Calculated properties

BaNbTe3 [P6_3/mmc, no. 194]
functional: vdW-DF3-opt2
cell volume: 315.5 Å³
number of formula units Z: 2

MgTi3Ir2NiIn2 [Amm2, no. 38]
functional: HSE06
volume of the conventional unit cell: 290.6 Å³
number of formula units Z: 2
volume per atom: 16.15 Å³

HfZrAg8 [C2/m]
functional: r²SCAN
unit-cell volume: 360.7 Å³
number of atoms in the cell: 20

Ag3SbS3 [P63]
functional: r2SCAN+rVV10
volume of the unit cell: 329.1 Å³
number of formula units Z: 2

WTiSi2 [Imm2, no. 44]
functional: SevenNet-l3i5 (machine-learned potential)
conventional cell volume: 117.5 Å³
number of formula units Z: 2

BaMg4SnSb2 [R-3m, no. 166]
functional: vdW-DF-cx
unit-cell volume (hexagonal axes, 24 atoms): 709.0 Å³

TlPbGaF6 [P3, no. 143]
functional: LDA
remark: doubtful: it relaxed to a cell whose proportions differ from the given one's by over 8%
conventional cell volume: 125.0 Å³
number of formula units Z: 1

Mn2CrSbO6 [P2_1/c, no. 14]
functional: r2SCAN+U
conventional cell volume: 212.8 Å³
number of formula units Z: 2
volume per atom: 10.64 Å³

PtHgIn [P3m1, no. 156]
functional: CHGNet 0.3.0 (machine-learned potential)
unit cell volume: 204.7 Å³
number of atoms in the cell: 9

Sc3TiN3 [Cm, no. 8]
functional: r²SCAN
volume of the conventional unit cell (Z = 2): 176.8 Å³
volume per atom: 12.63 Å³

Ta2ReS3Se3 [Cm, no. 8]
functional: rVV10
cell volume V (Z = 2): 373.5 Å³

ZrCo2Sb2 [I4/mmm, no. 139]
functional: BLYP
cell volume V (10 atoms): 193.3 Å³
volume per atom: 19.33 Å³

Hf3TiRh2 [P4mm, no. 99]
functional: HSE06
cell volume V: 106.7 Å³
number of formula units Z: 1

Zr6FeTe2 [P-62m, no. 189]
functional: PBE
conventional cell volume (Z = 1): 191.1 Å³

Ge3Si5 [R3m, no. 160]
functional: PBE
cell volume (hexagonal axes): 517.6 Å³
number of formula units Z: 3

NaCuS [P-6m2]
functional: r2SCAN+rVV10
cell volume V: 52.95 Å³
number of formula units Z: 1

UPtP2 [P4/nmm, no. 129]
functional: PET-OMat-S (machine-learned potential)
unit cell volume: 136.2 Å³
number of atoms in the cell: 8

cubic perovskite CaMoO3
functional: PW91
unit cell volume: 61.49 Å³
number of atoms in the cell: 5
volume per atom: 12.30 Å³

Y4Rh2CuGa [P4/mmm, no. 123]
functional: r²SCAN
conventional cell volume (Z = 1): 167.0 Å³
volume per atom: 20.87 Å³

Ca2Ir2Ga3 [C2/m, no. 12]
functional: r²SCAN
cell volume: 273.4 Å³
number of atoms in the cell: 14

TaIrSn [F-43m, no. 216]
functional: r²SCAN
unit cell volume (12 atoms): 237.6 Å³
volume per atom: 19.80 Å³

Fe6Al3V2Si [Cmmm, no. 65]
functional: PBEsol
unit-cell volume: 265.9 Å³
number of atoms in the cell: 24

Ag11As [C2/m, no. 12]
functional: PBEsol
conventional cell volume: 805.9 Å³
number of atoms in the cell: 48

WMoS2Se2 [P3m1, no. 156]
functional: LDA
unit cell volume: 108.7 Å³
number of atoms in the cell: 6